Crystal  Symmetry  Theory  Result
Zn₃HgTe₄  R3m, rhombohedral  DFT (PBE)  unit cell volume (hexagonal axes) 750.2 Å³; number of formula units Z 3; volume per atom 31.26 Å³
LiZnAuSn  F4̄3m, cubic  r2SCAN meta-GGA  unit cell volume 279.1 Å³; number of atoms in the cell 16; volume per atom 17.45 Å³
Ca2SiO4  Fddd  PBE0+SOC  unit cell volume 736.5 Å³; number of atoms in the cell 56
MgHfIr2  Fm-3m  r2SCAN meta-GGA  unit cell volume 254.7 Å³; number of formula units Z 4; volume per atom 15.92 Å³
H₃B₇O₉  R3, rhombohedral  DFT (PBE)  unit cell volume (hexagonal axes) 1562 Å³; number of atoms in the cell 57; volume per atom 27.40 Å³
Pt₂ZnSn  F4̄3m, cubic  DFT (PBEsol)  unit cell volume (Z = 4) 260.8 Å³
Au₃InSbBi  P2₁/m, monoclinic  MACE-MPA-0 (machine-learned potential)  unit cell volume 287.6 Å³; number of atoms in the cell 12
CaGa₃  Pm3̄m, cubic  PET-OMat-S (machine-learned potential)  unit cell volume (Z = 1) 82.66 Å³
Mg₂CdS₂Te  Cmc2₁, orthorhombic  DFT (PBEsol)  unit cell volume (24 atoms) 627.5 Å³
Rb2HgSe2  C2/m  HSE06 hybrid DFT  unit cell volume (Z = 2) 406.5 Å³; volume per atom 40.65 Å³
Cd2Ge2AsP2Sb  C2  r2SCAN meta-GGA  unit cell volume 403.6 Å³; number of formula units Z 2
InGa2SbAs2  P3m1  PBE+D3(BJ)  unit cell volume 160.9 Å³; number of formula units Z 1; volume per atom 26.81 Å³
Ta₃VSe₁₆I₂  F222, orthorhombic  DFT (PBEsol)  unit cell volume 2248 Å³; number of atoms in the cell 88; volume per atom 25.54 Å³
Ti₄Ru₅Al  P4/mmm, tetragonal  DFT (PBEsol)  unit cell volume 139.3 Å³; number of atoms in the cell 10; volume per atom 13.93 Å³
ordered Cd₀.₈Zn₀.₂Se  I4̄, tetragonal  DFT (PBEsol)  unit cell volume (20 atoms) 538.8 Å³
SrFe₂O₅  R3̄m, rhombohedral  r2SCAN+U  unit cell volume (hexagonal axes) 1047 Å³; number of atoms in the cell 96
Ta₃N₄  I4̄3d, cubic  r2SCAN meta-GGA  unit cell volume (Z = 4) 397.0 Å³
La2AsTe  P4/mmm  PET-OMat-S (machine-learned potential)  unit cell volume 127.3 Å³; number of formula units Z 1
rhombohedral LAO  R3̄c, rhombohedral  DFT (PBEsol)  unit cell volume (hexagonal axes, 30 atoms) 324.9 Å³
CaPdAlSi₂  I4̄m2, tetragonal  MACE-MPA-0 (machine-learned potential)  unit cell volume 176.0 Å³; number of formula units Z 2; volume per atom 17.60 Å³
Sc4Hf3TaN8  R-3m  r2SCAN meta-GGA  unit cell volume (hexagonal axes, 48 atoms) 542.4 Å³
CaLaRh₂  P4/mmm, tetragonal  DFT-LDA  unit cell volume (Z = 1) 80.84 Å³
La2Pd6P3  P-62m  r2SCAN meta-GGA  unit cell volume 199.6 Å³; number of formula units Z 1
Rb₃(SeO₄)₂  C2, monoclinic  r2SCAN meta-GGA  unit cell volume (Z = 2) 471.1 Å³